According to r2SCAN+rVV10 with HSE06 band edges, substitutional Li on the Sr site in Ra2SrSe3 [#164] (in the growth that favours it most) (remark: further charges may be stable) has a defect formation energy at mid-gap of 0.73 eV.
According to r2SCAN with HSE06 band edges, interstitial F in Rb2NaAl6F21 [#5] (in the growth that favours it most) (remark: By its imaginary polar vibration the perfect crystal would distort at 0 K, and these numbers are for the undistorted form) has a defect formation energy at mid-gap of 1.49 eV.